r2SCAN predicts that TaV₂Co₅ in I4/mmm, #139 has an orbital-resolved DOS at E_F for Ta 5d (eV⁻¹ per Ta atom) of 0.94, an orbital-resolved DOS at E_F for V 3d (eV⁻¹ per V atom) of 1.17 and an orbital-resolved DOS at E_F for Co 3d (eV⁻¹ per Co atom) of 0.37.
r2SCAN gives In₂(HPO₃)₃ in P6₃/m, #176 an EFG V_zz (In) of 0.56 ×10²¹ V/m², an asymmetry parameter of the electric field gradient at In of 0.00, a magnitude of e²qQ/h at the In site of 10.5 MHz, a maximum indium nuclear quadrupole resonance (NQR) frequency of 1.75 MHz, an EFG V_zz (H) of 1.76 ×10²¹ V/m² and an asymmetry parameter of the electric field gradient at H of 0.01.
r2SCAN predicts that CaMgGa3 in Cmcm has an EFG V_zz (Ca) of -0.28 ×10²¹ V/m², an asymmetry parameter of the electric field gradient at Ca of 0.88, a magnitude of e²qQ/h at the Ca site of 0.274 MHz, a maximum calcium nuclear quadrupole resonance (NQR) frequency of 0.054 MHz, an EFG V_zz (Mg) of -1.39 ×10²¹ V/m² and an asymmetry parameter of the electric field gradient at Mg of 0.36.
vdW-DF-cx gives alpha-Sn in Fd-3m a TO phonon frequency at Γ of 180 cm⁻¹ and a LO phonon frequency at Γ of 180 cm⁻¹. In experiments on Sn (Fd-3m), the zone-centre TO phonon is 200 cm⁻¹ (diamond, k = 0) and the zone-centre LO phonon is 6 THz (α, 90 K, inelastic neutron scattering).
r2SCAN gives TiSnO₄ in Cm, #8 a m_e* (27° from a*) of 1.1 mₑ, an electron effective mass along a direction 27° from [001] of 1.7 mₑ and an electron effective mass along b of 2.0 mₑ.
HSE06+SOC gives SrWON₂ in P1, #1 an intrinsic Seebeck coefficient along the direction of highest electrical conductivity at 900 K of -373 μV K⁻¹, an intrinsic thermopower along the second most conductive direction at 900 K of -568 μV K⁻¹ and an undoped Seebeck coefficient along the third-best conducting direction at 900 K of 874 μV K⁻¹.
r2SCAN gives Sc2PtGe in P21/m a rigidity modulus of 56 GPa and an E of 144 GPa.
LDA gives Ba2ZrSnO6 in R-3 a volume of 13.9 Å³/atom.
TASK predicts that Ga₄P₂AsSb in I-4, #82 has a calculated bandgap energy of 1.64 eV.
r2SCAN gives BaAu8Bi3 in P3m1 a minimum Au–Au interatomic distance of 2.84 Å, a d_NN(Au–Bi) of 3.11 Å and a d_NN(Ba–Au) of 3.36 Å.
r2SCAN+U gives MnNb₂O₆ in C2/m, #12 a m_e* (DOS) of 4.9 mₑ, an effective density of states at the conduction band edge at 300 K of 2.8e+20 per cm³, an energy separation to the next conduction band of the same spin of 0.01 eV, an effective hole mass of 11 mₑ, a m*_DOS,h of 14 mₑ and an effective density of states in the valence band at 300 K of 1.3e+21 per cm³.
r2SCAN predicts that Zn₃Ta₂O₈ in C2/c, #15 (at 300 K) has a median heat-carrier MFP of 98 nm, a median heat-carrier speed of 2.4 km s⁻¹ and a median phonon scattering time for heat-carrying modes of 32 ps.
rSCAN gives HfTiGe2O8 in I-4 (+1.6% biaxial strain in the (001) plane) a strain-induced change in total energy of 7.707 meV per atom and a mean biaxial stress (tension positive) of 7.970 GPa.
GW (G₀W₀@r2SCAN) predicts that defect chalcopyrite ZnGa₂Te₄ has a calculated direct gap E_g^dir of 2.22 eV, a quasiparticle weight at the valence band maximum of 0.78, a Z_CBM of 0.79, a calculated E_gap with SO coupling of 1.81 eV and a calculated direct band gap with SOC of 1.94 eV. Experiment gives it a band gap of 1.35 eV (defect chalcopyrite, 298 K, structure assignment uncertain).
r2SCAN predicts that TaNi7P2 in I4/mmm has an ε′(633 nm) of -4.6 and an ε″(633 nm) of 24.
HSE06 gives Na₂H₄TeO₆ in C2/c, #15 a calculated bandgap energy of 4.92 eV.
r2SCAN+rVV10 predicts that Cs₂Pr₂PaS₆ in C2/m, #12 (remark: 4f levels left out) has a calculated bandgap energy of 0.52 eV.
r2SCAN+rVV10 predicts that Rb₂YAcS₄ in P2/m, #10 has an average Bader volume per Rb atom of 28.4 Å³, an average Bader volume per Y atom of 15.2 Å³, an average Bader volume per Ac atom of 24.6 Å³ and an average Bader volume per S atom of 35.4 Å³.
r2SCAN+rVV10 predicts that Hg₅At₂ in C2/m, #12 has an average Bader volume per Hg atom of 28.4 Å³ and an average Bader volume per At atom of 41.3 Å³.
PET-OMAD-S (machine-learned potential) predicts that Zr4GaGeC2 in P-6m2 has a lowest q = 0 optical phonon frequency ν_opt (minus sign if imaginary) of 70.84 cm⁻¹.
PET-OMAD-S (machine-learned potential) gives SrAl₂Te₄ in P4/nbm, #125 a Voigt–Reuss–Hill shear modulus of 16.63 GPa, a Hill-averaged Young's modulus of 41.05 GPa, an elastic constant C11 of 39.51 GPa, an elastic constant C12 of 17.89 GPa, an elastic constant C13 of 13.48 GPa and an elastic constant C33 of 67.22 GPa.
r2SCAN gives Sc₂Pd₂Sn in R-3m, #166 a ħω_p of 1.59 eV, a Fermi velocity v_F (rms) of 3.05 ×10⁵ m/s, a product of resistivity and mean free path of 61.6 ×10⁻¹⁶ Ω m², a minimum plasma energy ħω_p of 0.94 eV, a maximum Drude plasma frequency of 1.83 eV and a ρλ product along the best axis of 46.5 ×10⁻¹⁶ Ω m².
rVV10 gives NbSe₂Br₂ in C2/m, #12 (on the lattice of NbSe2I2) a lowest q = 0 optical phonon frequency ν_opt (minus sign if imaginary) of 38.37 cm⁻¹.
r2SCAN+rVV10 gives ZrCO4 in I-42m an enthalpy of formation of -2.49 eV/atom.